According to a learned potential, quasi-harmonic to first order, at constant pressure, on a structure that the potential relaxed and DFT didn't, D022 titanium trialuminide (TiAl3) has a constant-pressure heat capacity at 300 K from a machine-learning potential of 89.2 J/(mol K). When it is measured, the heat capacity is 98.38 J/(mol K) (298 K).

According to a learned potential, quasi-harmonic to first order, at constant pressure, without any electrons' part, on a structure that the potential relaxed and DFT didn't, C<sub>3</sub>N<sub>4</sub>Ti<sub>8</sub> (C2/m, monoclinic) has a constant-pressure heat capacity at 300 K from a machine-learning potential of 267 J/(mol K).

At the a learned potential, quasi-harmonic to first order, at constant pressure, without any electrons' part, on a structure that the potential relaxed and DFT didn't level, Ni<sub>2</sub>O<sub>7</sub>Y<sub>2</sub> (Fd-3m, cubic) shows a constant-pressure heat capacity at 300 K from a machine-learning potential of 204 J/(mol K).

According to a learned potential, quasi-harmonic to first order, at constant pressure, without any electrons' part, on a structure that the potential relaxed and DFT didn't, C<sub>2</sub>GaSnV<sub>4</sub> (P-6m2, hexagonal) has a constant-pressure heat capacity at 300 K from a machine-learning potential of 160.8 J/(mol K).

At the a learned potential, quasi-harmonic to first order, at constant pressure, on a structure that the potential relaxed and DFT didn't level, C<sub>2</sub>F<sub>5</sub>Fe<sub>4</sub>Li<sub>5</sub>V<sub>2</sub> (P4/nmm, tetragonal) shows a constant-pressure heat capacity at 300 K from a machine-learning potential of 374 J/(mol K).

At the a learned potential, quasi-harmonic to first order, at constant pressure, without any electrons' part, on a structure that the potential relaxed and DFT didn't level, dihafnium silicide (Hf<sub>2</sub>Si) (I4/mcm, tetragonal) shows a constant-pressure heat capacity at 300 K from a machine-learning potential of 69.6 J/(mol K).

At the a learned potential, quasi-harmonic to first order, at constant pressure, on a structure that the potential relaxed and DFT didn't level, CdP<sub>4</sub>Si<sub>2</sub>Zn (I-4, tetragonal) shows a constant-pressure heat capacity at 300 K from a machine-learning potential of 168.0 J/(mol K).

At the a learned potential, quasi-harmonic to first order, at constant pressure, without any electrons' part, on a structure that the potential relaxed and DFT didn't level, chalcopyrite ZnGeP2 (I-42d) shows a constant-pressure heat capacity at 300 K from a machine-learning potential of 87.2 J/(mol K). In experiments on ZnGeP2 (I-42d), the heat capacity is 92.8 J/(mol K) (single crystal).

According to a learned potential, quasi-harmonic to first order, at constant pressure, on a structure that the potential relaxed and DFT didn't, AgMg<sub>23</sub>Sr<sub>6</sub> (Fm-3m, cubic) has a constant-pressure heat capacity at 300 K from a machine-learning potential of 738 J/(mol K).

At the a learned potential, quasi-harmonic to first order, at constant pressure, without any electrons' part, on a structure that the potential relaxed and DFT didn't level, tetragonal thallium indium diselenide (TlInSe2) (I4/mcm, tetragonal) shows a constant-pressure heat capacity at 300 K from a machine-learning potential of 100.8 J/(mol K).

At the a learned potential, quasi-harmonic to first order, at constant pressure, without any electrons' part, on a structure that the potential relaxed and DFT didn't level, LiEr4Ge4 (Pnma) shows a constant-pressure heat capacity at 300 K from a machine-learning potential of 216.0 J/(mol K).

At the a learned potential, quasi-harmonic to first order, at constant pressure, without any electrons' part, on a structure that the potential relaxed and DFT didn't level, Cu2AlS3 (Cc) shows a constant-pressure heat capacity at 300 K from a machine-learning potential of 132.0 J/(mol K).